DFT-r2SCAN run on Ge2Hf2V in P4/mbm, tetragonal finished: cell volume (Z = 2) = 171.6 Å³, volume per atom = 17.16 Å³
PET-OMat-S (machine-learned potential) run on CoIr2Ti in P4mm, tetragonal finished: cell volume (Z = 1) = 56.81 Å³
r²SCAN+U run on Rb4PuO5 in I4/m finished: cell volume = 467.2 Å³, number of formula units Z = 2
r²SCAN+U run on Cr2Mn3O8 in C2/m, monoclinic finished: cell volume = 272.0 Å³, number of formula units Z = 2, volume per atom = 10.46 Å³
DFT-r2SCAN run on Cu2ZnIrO6 in R3 finished: cell volume (hexagonal axes) = 303.9 Å³, number of atoms in the cell = 30, volume per atom = 10.13 Å³
DFT-r2SCAN run on CuPm in Cmcm, orthorhombic finished: cell volume = 183.5 Å³, number of atoms in the cell = 8, volume per atom = 22.94 Å³
DFT-r2SCAN run on CaCu2Ga8 in I4/mmm, tetragonal finished: cell volume (22 atoms) = 384.3 Å³, volume per atom = 17.47 Å³
MACE-MPA-0 (machine-learned potential) run on Cr4S8Sn in F-43m, cubic finished: cell volume (52 atoms) = 1037 Å³